Sr8V6O19 (C2, No. 5) was studied in r2SCAN+U, where its energy above hull (E_hull) equals 6 meV per atom and its mass density equals 5.15 g/cm^3.
Sc3TeSe2 (Immm, No. 71) was studied in DFT (r2SCAN), where its mean Sc Bader volume equals 12.0 Å3, its mean Te Bader volume equals 36.2 Å3 and its mean Se Bader volume equals 30.2 Å3.